Computed values

AM05 gives alpha-B (space group R3̄m) a theoretical smallest direct gap of 1.894 eV. In the lab, B (amorphous) shows a smallest direct gap of 2.08 eV (298 K, onset of direct absorption, tentative assignment, 0.37 um film, optical absorption).
DFT-r2SCAN predicts that Sb₇O₅F₁₁ (space group C2) has a theoretical smallest direct gap of 4.053 eV.
DFT-HSE06 predicts that BeCd2S3 (space group Cmc21) has a theoretical smallest direct gap of 3.118 eV.
DFT (LDA) predicts that BaSr₅Si₂O₁₀ (space group Fmm2) (-3.6% biaxial strain in (001), no Poisson relaxation) has a theoretical smallest direct gap of 3.739 eV.
HISS+SOC gives Ba₃Ga₂WO₉ (space group P3̄m1) (constrained to the Ba₃In₂WO₉ lattice) a theoretical smallest direct gap of 4.759 eV.
M06-SX gives Ca₂CuInO₃S (space group P4/nmm) (constrained to the Sr₂CuInO₃S lattice) a theoretical smallest direct gap of 1.615 eV and a median energy of the optical transitions of 7.580 eV.
DFT-r2SCAN predicts that Li3NbS4 (space group P-43m) has a theoretical smallest direct gap of 3.390 eV.
M11 gives TiRuIrAl (space group F4̄3m) a theoretical smallest direct gap of 5.065 eV.
DFT-HSE06 gives Na₂SnI₄ (space group Cmmm) a theoretical smallest direct gap of 3.191 eV.
DFT-PBEsol predicts that KBrF2 (space group P63/mmc) (on the lattice of RbBrF2) has a theoretical smallest direct gap of 2.710 eV.
DFT-HSE06 predicts that hexagonal WSi2 (space group P6222) (+2% uniaxial strain along [0001], other dimensions held) has a theoretical smallest direct gap of 1.122 eV and a median energy of the optical transitions of 3.850 eV.
DFT-HSE06 predicts that Cs2LiTlCl6 (space group Fm-3m) (+1.5% biaxial strain in the (001) plane) has a theoretical smallest direct gap of 2.822 eV.
HSE12 gives SiCl3 (space group R-3) (-2.4% biaxial strain in the (0001) plane) a theoretical smallest direct gap of 6.957 eV.
DFT-PBEsol gives Cs₂ScAlTe₄ (space group C2) (+3% biaxial strain in (001), no Poisson relaxation) a theoretical smallest direct gap of 1.935 eV.
DD-RSH-CAM+SOC gives C8H6Br4 (space group P-1) (at 2 GPa) a theoretical smallest direct gap of 5.441 eV.
HSEsol predicts that Sr₂GeO₄ (space group I4/mmm) (+1.5% (001) biaxial strain) has a theoretical smallest direct gap of 4.738 eV.